DFT results

Task: estimate the r2SCAN result for monoclinic NiMnSi2 in Cm.
Answer: net spin moment 0.0 μB per atom

Q: What does r2SCAN give for monoclinic TiHfCa2As4 in P2/m?
A: The 3d-projected local density of states at the Fermi level per eV per calcium atom is 0.093, the 5d-projected local density of states at the Fermi level per eV per hafnium atom is 0.18, the 3d-projected local density of states at the Fermi level per eV per titanium atom is 0.43, the 4s-projected local density of states at the Fermi level per eV per arsenic atom is 0.001 and the 4p-projected local density of states at the Fermi level per eV per arsenic atom is 0.11.